GGA-PBEsol predicts that Li2MgIn in Fm-3m has a conventional cell volume of 292.0 Å³ and a number of atoms in the cell of 16.

r²SCAN+U gives beta-PtO2 in Pnnm a unit cell volume (Z = 2) of 64.26 Å³ and a volume per atom of 10.71 Å³.